First-principles data

Q: What does r²SCAN+rVV10 give for La (001) on YOF (0001)?
A: The separation between the metal and substrate slabs is 2.39 Å.

Q: What does DFT-PBEsol give for Fe3NiTa2 [R-3m] (120° spin structure)?
A: The magnetic moment per atom is 0.00 Bohr magnetons per atom.